Simulation summary

InGa3N4 in P3m1 by r²SCAN → volume of the unit cell 99.55 Å³, number of formula units Z 1
CaBi2O4 in C2/m by r2SCAN+rVV10 → conventional cell volume 236.6 Å³, number of atoms in the cell 14
LiTaN2 in I41/amd by GGA-PBE → volume of the unit cell (Z = 4) 163.0 Å³, volume per atom 10.19 Å³
InGa2BP4 in R3m by GGA-PBEsol → unit cell volume (hexagonal axes, 24 atoms) 459.5 Å³, volume per atom 19.15 Å³
PdPtNi2 in P4mm by GGA-PBE → unit cell volume 53.16 Å³, number of atoms in the cell 4, volume per atom 13.29 Å³
Cd8Al in I4/mmm by PET-OMat-S (machine-learned potential) → conventional cell volume 400.8 Å³, number of formula units Z 2
LaRuN in P42/mmc by r²SCAN → unit cell volume 108.5 Å³, number of formula units Z 2
Sr16Bi7PtSc7SnO48 in P-1 by r2SCANh → conventional cell volume 1085 Å³, number of formula units Z 1, volume per atom 13.56 Å³
Ce3SbTe2 in Immm by r2SCAN+rVV10 → unit-cell volume 398.3 Å³, number of formula units Z 2, volume per atom 33.19 Å³
Al4PAs2Sb in I-42m by GGA-PBEsol → unit cell volume 377.8 Å³, number of formula units Z 2
Y4Te2Se in R-3m by GGA-PBE → unit cell volume (hexagonal axes) 611.2 Å³, number of formula units Z 3, volume per atom 29.11 Å³
HgCd3Te4 in I-42m by r2SCAN+rVV10 → conventional cell volume (16 atoms) 554.7 Å³
NbOBr2 in C2 by r2SCAN+D4 → unit cell volume 373.0 Å³, number of formula units Z 4
Y3TaO7 in C2221 by MACE-MPA-0 (machine-learned potential) → cell volume (44 atoms) 602.7 Å³
KPuO2 in R-3m by r²SCAN → volume of the unit cell (hexagonal axes, Z = 3) 208.6 Å³
body-centered cubic Ni by r²SCAN → unit-cell volume (2 atoms) 21.17 Å³
RuPdP in F-43m by GGA-PBEsol → unit cell volume (12 atoms) 169.3 Å³, volume per atom 14.11 Å³
RuMo2Si6 in P-3m1 by MACE-MPA-0 (machine-learned potential) → conventional cell volume 133.8 Å³, number of formula units Z 1, volume per atom 14.87 Å³
Ba3Er2O6 in Cmcm by HSE → volume of the conventional unit cell (Z = 4) 804.3 Å³
CaPt3Al2 in P6/mmm by r²SCAN → volume of the conventional unit cell (6 atoms) 105.7 Å³, volume per atom 17.61 Å³
CdScAu in P-62m by PET-OMat-S (machine-learned potential) → unit cell volume (Z = 3) 185.3 Å³
ScMoO4 in C2/m by r²SCAN → unit cell volume (Z = 4) 275.0 Å³
Ba2ZrPbO6 in Fm-3m by MS0 → unit cell volume (40 atoms) 615.2 Å³
rock-salt GaN by MS2 → unit cell volume (8 atoms) 76.15 Å³